r²SCAN predicts that C2MoPr2 [P4_2/mnm] has an energy above hull of 0.0 meV/atom, a states at Fermi level of 0.46 per eV per atom, an unenhanced Sommerfeld coefficient of 5.45 mJ/(mol K²) and a density of 7.42 g/cm³.